Calculated properties

ordered CdSe0.5Te0.5 (space group P4/nmm)
functional: PBEsol+D3(BJ)
DOS near EF (about ±0.2 eV): 0.352 states/eV per atom

Ir2C (space group Pnnm)
functional: r2SCAN
DOS near EF (about ±0.2 eV): 0.478 states/eV per atom